DFT results

[PBEsol] Ga2ZrHf5O2 in Amm2, #38: volume of the conventional unit cell = 320.5 Å³, number of formula units Z = 2
[r2SCAN+rVV10] K2HgThI6 in R3: volume of the conventional unit cell (hexagonal axes, 30 atoms) = 1471 Å³